YNi4As2 (P42/mnm), (210) surface, no spin; DFT (r2SCAN); E_surf: 1.5 J/m^2